[r2SCAN+rVV10] (0001)-oriented O3SbTl surface in No. 160 (remark: may be polar): specific surface energy = 0.97 J m-2
[DFT (r2SCAN)] (001)-oriented CuNb4Si surface in No. 124, outermost layer 4 Nb, subsurface CuSi and, on the other side, outermost layer CuSi, subsurface 4 Nb: mean surface energy γ = 2.57 J m-2, mean direction-averaged surface stress (tensile positive) = 2.5 N/m
[PBE0] C-type O3Sc2, (F_O–Si_Sc) defect complex: metastable (0/-) defect level above the top of the valence band = 5.66 eV, metastable (-/2-) defect level above the top of the valence band = 5.69 eV
[DFT (r2SCAN)] AlGa3P4 in No. 121: minimum Ga–P interatomic distance = 2.36 Å, minimum Al–P interatomic distance = 2.37 Å
[DFT (r2SCAN)] Y3Pd4In2 in C2/m: second-order elastic constant C11 = 96.3 GPa, second-order elastic constant C12 = 77.8 GPa, second-order elastic constant C13 = 63.6 GPa, second-order elastic constant C22 = 146 GPa, second-order elastic constant C23 = 93.5 GPa, second-order elastic constant C33 = 124 GPa
[DFT (r2SCAN)] Mg6NSn2 in No. 225 (remark: metallic, and in good metals electrons carry most of the heat): ratio of bulk to shear moduli (K/G) = 1.78, speed of longitudinal sound waves = 5.16 km s⁻¹, S-wave velocity VS = 2.93 km s⁻¹, mean acoustic wave velocity = 3.25 km s⁻¹, Debye temperature θD = 363 K, minimum lattice thermal conductivity = 0.86 W/m·K
[DFT (r2SCAN)] zinc-blende InP in F-43m, Be on In's site next to P on In's site: (+/0) defect level above the top of the valence band = 0.84 eV, (0/-) defect level above the top of the valence band = 1.03 eV
[DFT (r2SCAN)] AuNbPtTa in No. 99: average Bader volume per Ta atom = 14.9 Å3, average Bader volume per Nb atom = 15.0 Å3, average Bader volume per Pt atom = 19.4 Å3, average Bader volume per Au atom = 19.3 Å3
[r2SCAN with HSE06 band edges] hexagonal O3Y2 in No. 164, O_i: (2+/0) defect level below the bottom of the conduction band = 5.73 eV, (0/2-) defect level above the top of the valence band = 2.59 eV, (0/2-) defect level below the bottom of the conduction band = 3.16 eV
[hybrid DFT (HSE06)] MoP in No. 156, Sb_Mo, substituted fraction x = 1/18: D(E) averaged from about 0.4 eV below to about 0.4 eV above EF = 0.317 states/eV per atom
[DFT (LDA)] AsN2SZr4 in No. 187 (remark: doubtful: it includes the strain energy of another functional's geometry): enthalpy of formation = -1.87 eV/atom
[DFT (r2SCAN)] In2SnMoO8 in Cmmm, (010) surface, 10.4 Å film: surface electron affinity = 5.86 eV